Simulation summary

formula & space group & theory & result \\
\hline
ordered Ga$_{0.5}$Al$_{0.5}$P & P$\bar{4}$m2 & r²SCAN & unit cell volume (4 atoms) 81.67 Å³; volume per atom 20.42 Å³ \\
NaLaHf2Te6 & Amm2 & GGA-PBE & conventional cell volume 724.5 Å³; number of formula units Z 2 \\
Li3NpV2Se6 & P-1 & r²SCAN & conventional cell volume 244.0 Å³; number of formula units Z 1; volume per atom 20.33 Å³ \\
ReSi15N32 & R-3 & r²SCAN & unit cell volume (hexagonal axes, Z = 3) 1079 Å³; volume per atom 7.490 Å³ \\
defect chalcopyrite CdAl2Te4 & I-4 & GGA-PBE & unit cell volume (Z = 2) 472.4 Å³ \\
CoAl$_2$ & I4/mmm & SevenNet-0 (machine-learned potential) & unit-cell volume (Z = 4) 177.0 Å³ \\
ordered Sn$_{0.5}$Ge$_{0.5}$S$_{0.25}$Te$_{0.75}$ & P$\bar{1}$ & N12 & volume of the unit cell (8 atoms) 216.6 Å³ \\
In$_2$V$_2$O$_7$ & C2/m & PET-OMat-S (machine-learned potential) & unit-cell volume 307.9 Å³; number of atoms in the cell 22; volume per atom 13.99 Å³ \\
NaRbK2OI2 & I4mm & N12 & conventional cell volume 481.6 Å³; number of formula units Z 2 \\
Ba$_3$SrZn$_2$ & P4/mmm & r²SCAN & unit cell volume 256.3 Å³; number of formula units Z 1 \\
Ru2AgCu3 & Amm2 & PET-OMat-S (machine-learned potential) & conventional cell volume 165.0 Å³; number of atoms in the cell 12 \\
ordered Rb$_{0.5}$K$_{0.5}$ZnSb & P$\bar{3}$m1 & WC & conventional cell volume 189.0 Å³; number of atoms in the cell 6; volume per atom 31.51 Å³ \\
Tl$_2$ZnBr$_4$ & P2$_1$/m & r²SCAN+rVV10 & cell volume 443.2 Å³; number of formula units Z 2; volume per atom 31.66 Å³ \\
Li$_3$Mg$_5$Ti$_{14}$Si$_2$O$_{32}$ & P1 & r²SCAN+U & volume of the conventional unit cell 605.9 Å³; number of formula units Z 1; volume per atom 10.82 Å³ \\
Mg$_3$Cd$_3$S$_4$Se$_2$ & P3m1 & r²SCAN & unit-cell volume 302.0 Å³; number of atoms in the cell 12; volume per atom 25.17 Å³ \\
LaAgCdSb$_2$ & P3m1 & r²SCAN+rVV10 & unit cell volume 141.2 Å³; number of formula units Z 1 \\
Ba$_2$BiInSe$_5$ & Cmc2$_1$ & HSE & unit cell volume (Z = 4) 1114 Å³ \\
HfAuLi$_2$ & F$\bar{4}$3m & SevenNet-l3i5 (machine-learned potential) & cell volume 271.5 Å³; number of formula units Z 4 \\
LiTiF$_5$ & C2/c & r²SCAN & cell volume V (28 atoms) 363.2 Å³ \\
CdMoSr2O6 & #225 & r²SCAN & cell volume 553.6 Å³; number of atoms in the cell 40 \\
ScAuBe & Pnma & r²SCAN & unit-cell volume 191.9 Å³; number of formula units Z 4; volume per atom 15.99 Å³ \\
InTeI & R3m & r²SCAN+rVV10 & conventional cell volume (hexagonal axes) 354.7 Å³; number of formula units Z 3 \\
C$_{22}$H$_{38}$O$_6$ & P1 & r²SCAN+rVV10 & unit cell volume 508.9 Å³; number of atoms in the cell 66 \\
LaRhH$_6$ & F$\bar{4}$3m & r²SCAN & volume of the conventional unit cell (Z = 4) 371.8 Å³; volume per atom 11.62 Å³ \\
Mn$_4$Rh$_3$Au & I4/mmm & r²SCAN & unit cell volume (16 atoms) 228.6 Å³ \\
NbO$_2$I & Pnma & SevenNet-0+D3(BJ) (machine-learned potential) & unit-cell volume (16 atoms) 312.7 Å³ \\
Au$_7$Ag & Fm$\bar{3}$m & r²SCAN+rVV10 & unit cell volume 549.7 Å³; number of formula units Z 4 \\
cubic RbCaCl$_3$ & - & LDA & unit cell volume 142.4 Å³; number of formula units Z 1; volume per atom 28.47 Å³ \\
RhNiHg$_2$ & P4/mmm & LDA & cell volume V 61.71 Å³; number of formula units Z 1 \\
TlCl & Fm$\bar{3}$m & GGA-PBE & volume of the unit cell 278.3 Å³; number of formula units Z 4 \\
SrCaCoF$_6$ & P$\bar{3}$1c & r²SCAN+U & cell volume 279.7 Å³; number of formula units Z 2 \\
BaPbHf$_2$O$_6$ & P4/mmm & r²SCAN & unit cell volume (10 atoms) 142.0 Å³ \\